First-principles data

At the HISS+SOC level, Zr4CO3 [Pm-3m] shows a unit cell volume (Z = 1) of 95.82 Å³.
At the DFT-PBEsol level, Cs2MgPbSe4 [I-42m] shows a unit cell volume of 519.6 Å³ and a number of formula units Z of 2.